Na₂CdSiSe₂S₂ (C2, No. 5) by LDA -> unit cell volume 333.5 Å³, number of atoms in the cell 16, volume per atom 20.84 Å³
Au₂AsPO₈ (C2, No. 5) by r2SCAN -> unit cell volume (Z = 2) 353.5 Å³
AgTaSb2S6 (P21/c) by r²SCAN+rVV10 -> unit cell volume (40 atoms) 898.4 Å³, volume per atom 22.46 Å³
RbFeTe2 (C2/c) by r²SCAN+rVV10 -> unit cell volume 556.8 Å³, number of formula units Z 4, volume per atom 34.80 Å³
corundum-type Ga₂O₃ by PET-OMAD-S (machine-learned potential) -> unit cell volume (hexagonal axes, 30 atoms) 291.7 Å³
Na₂CdSTe (P3m1, No. 156) by PBEsol -> unit cell volume (5 atoms) 128.7 Å³
FeNi₅Pd (Imm2, No. 44) by PBEsol -> unit cell volume 156.7 Å³, number of atoms in the cell 14
Tb₂SI₂ (R3̄m, No. 166) by rev-vdW-DF2 -> unit cell volume (hexagonal axes) 443.0 Å³, number of atoms in the cell 15
ScBiS₃ (R3c, No. 161) by PBEsol -> unit cell volume (hexagonal axes, Z = 6) 698.8 Å³
Ba₂LuWO₆ (Fm3̄m, No. 225) by PET-OMAD-S (machine-learned potential) -> unit cell volume (40 atoms) 574.8 Å³, volume per atom 14.37 Å³
NaAu4In2 (I4/mcm) by r2SCAN -> unit cell volume (28 atoms) 612.9 Å³
RuPdZn₂ (Fm3̄m, No. 225) by PBEsol+SOC -> unit cell volume 214.4 Å³, number of atoms in the cell 16, volume per atom 13.40 Å³